Simulation summary

NaYbP2S6 [P-1] / revPBE+D3 / volume of the conventional unit cell (20 atoms): 415.6 Å³
OsGaAl [Fdd2] / r2SCAN / conventional cell volume (Z = 8): 333.8 Å³
1T-tantalum ditelluride [No. 164] / rev-vdW-DF2 / unit cell volume: 80.55 Å³ / number of formula units Z: 1
MgPd₄Ag₄ [No. 139] / BEEF-vdW / volume of the conventional unit cell: 306.8 Å³ / number of atoms in the cell: 18
PbS2 [Pnnm] / sX-LDA / conventional cell volume (Z = 2): 162.2 Å³
SnGe₂Sb [No. 194] / r²SCAN+rVV10 / unit cell volume: 189.0 Å³ / number of formula units Z: 2
In₂BiSbTe₄ [No. 10] / HISS / volume of the unit cell: 262.0 Å³ / number of atoms in the cell: 8 / volume per atom: 32.75 Å³
CuInSnSe4 [I-4] / HSEsol / unit cell volume: 360.1 Å³ / number of atoms in the cell: 14
SrAu₅ [No. 191] / BEEF-vdW / unit-cell volume: 136.4 Å³ / number of formula units Z: 1 / volume per atom: 22.74 Å³
NbS₂Cl₂ [No. 12] / r²SCAN+D3(BJ) / unit cell volume: 429.3 Å³ / number of atoms in the cell: 20
In₂Al₄N₃Sb₃ [No. 156] / rVV10 / unit-cell volume (12 atoms): 238.5 Å³
Mo2CSi [P-6m2] / r2SCAN / unit cell volume: 49.91 Å³ / number of atoms in the cell: 4
LiNiTaO₄ [No. 5] / PBE+U / cell volume: 636.7 Å³ / number of atoms in the cell: 56 / volume per atom: 11.37 Å³
WRu₂Pt [No. 225] / PBE / volume of the unit cell: 239.7 Å³ / number of atoms in the cell: 16
HfTiCSb [P63mc] / LDA / unit cell volume (Z = 2): 123.6 Å³
ScZr5Zn4 [P4/mmm] / r2SCAN / unit cell volume (10 atoms): 194.9 Å³